First-principles data

MoNiAl (Imma)
functional: r2SCAN+rVV10
volume of the conventional unit cell: 154.5 Å³
number of atoms in the cell: 12

MoZrC2 (P-6m2, no. 187)
functional: GGA-PBEsol
volume of the conventional unit cell (Z = 1): 44.75 Å³

Ni3Pt3Fe2 (P4mm, no. 99)
functional: PET-OMat-S (machine-learned potential)
volume of the conventional unit cell: 104.3 Å³
number of formula units Z: 1

HfTa2AlC4 (P1)
functional: PET-MAD-S 1.6 (machine-learned potential)
volume of the conventional unit cell: 88.58 Å³
number of formula units Z: 1

ZnLiNaS2 (P3m1, no. 156)
functional: MACE-MPA-0 (machine-learned potential)
volume of the conventional unit cell (5 atoms): 93.76 Å³
volume per atom: 18.75 Å³

Na2SnCl6 (Fm-3m)
functional: r²SCAN
volume of the conventional unit cell: 945.5 Å³
number of atoms in the cell: 36

thortveitite-type Sc2Ge2O7 (C2/m)
functional: GGA-PBE
volume of the conventional unit cell (Z = 2): 282.3 Å³

Cu3Au-type Ir3Ta
functional: GGA-PBE
volume of the conventional unit cell: 60.42 Å³
number of formula units Z: 1